DFT results

DFT-HSE06 run on BaCoTeO6 (space group P312, trigonal) (remark: the magnetic order is undecided) finished: net magnetization = 0.00 μB/atom
r2SCAN+rVV10 run on AcCr4Se8 (space group R-3m, rhombohedral) finished: net magnetization = 0.85 μB/atom
DFT-r2SCAN run on Ti3Fe3N (space group Fd-3m, cubic) finished: net magnetization = 0.62 μB/atom
DFT-r2SCAN run on BiU2N2 (space group I4/mmm) finished: net magnetization = 0.61 μB/atom
DFT-r2SCAN run on Ba2CoLiN (space group P4/mmm, tetragonal), on the lattice of Ba2CoAgN (remark: doubtful) finished: net magnetization = 0.00 μB/atom
sX-LDA run on KRbU2O6 (space group Fm-3m) finished: net magnetization = 0.20 μB/atom
r2SCAN+U run on CaZnV2O6 (space group P-1) finished: net magnetization = 0.20 μB/atom
DFT-r2SCAN run on MnAu6Ga (space group C2/m, monoclinic) finished: net magnetization = 0.57 μB/atom
DFT-r2SCAN run on GeNb6O16 (space group Cc, monoclinic) finished: net magnetization = 0.00 μB/atom
DFT-r2SCAN run on CoPt7 (space group Fm-3m, cubic) (remark: doubtful) finished: net magnetization = 0.55 μB/atom
DFT-r2SCAN run on La2Po2O7 (space group Fd-3m, cubic) finished: net magnetization = 0.00 μB/atom
DFT-r2SCAN run on TlYTe2 (space group R-3m, rhombohedral) finished: net magnetization = 0.00 μB/atom
DFT-r2SCAN run on Cr3NiSb4 (space group P-3m1, trigonal) finished: net magnetization = 0.55 μB/atom
r2SCAN+rVV10 run on PtVSbS6 (space group C2/m, monoclinic) (remark: the magnetic order is undecided) finished: net magnetization = 0.00 μB/atom
r2SCAN+U run on CuTeF6 (space group Cc) finished: net magnetization = 0.00 μB/atom
DFT-r2SCAN run on Sc5Ti3N8 (space group R-3m, rhombohedral) finished: net magnetization = 0.00 μB/atom